Computed values

Crystal; Symmetry; System; Method; Remark; Result
HfZrO4; Pc; Mg–Si complex (MgHf–SiHf), an ordered alloy; HSE06; "some electrons of Mg_Hf–Si_Hf(-4) may be the host's own; Mg_Hf–Si_Hf(-4) may not be converged; some electrons of Si_Hf(-2) may be the host's own"; pair binding energy for Mg_Hf^2- + Si_Hf^2- -> (Mg_Hf-Si_Hf)^4- (energy cost of separating the pair) -0.05 eV
baddeleyite (ZrO2); -; Ga–Nb complex (GaZr–NbZr); HSE06; "the host may rearrange around Ga_Zr–Nb_Zr(+2); the host may rearrange around Ga_Zr(+1)"; pair binding energy for Ga_Zr^+ + Nb_Zr^+ -> (Ga_Zr-Nb_Zr)^2+ (energy cost of separating the pair) 0.04 eV
GaN; -; As–Fe complex (AsN–FeGa); HSE06; -; "pair binding energy for Fermi energy at the valence band edge (energy cost of separating the pair) 0.99 eV; pair binding energy for Fermi energy at mid-gap (energy cost of separating the pair) 0.21 eV; pair binding energy for Fermi energy at the conduction band edge (energy cost of separating the pair) 0.32 eV; pair binding energy for neutral pair from neutral constituents (energy cost of separating the pair) 0.21 eV"